Calculated properties

Crystal & Symmetry & Theory & Result \\
\hline
hexagonal Zn$_8$Au$_{24}$La$_4$Ba$_{11}$Cs & P6/mmm, #191 & r2SCAN & cell volume 1312 Å³; number of atoms in the cell 48; volume per atom 27.33 Å³ \\
tetragonal W$_8$PbBa$_7$O$_{32}$ & I$\bar{4}$, #82 & B3LYP & unit-cell volume (96 atoms) 1663 Å³ \\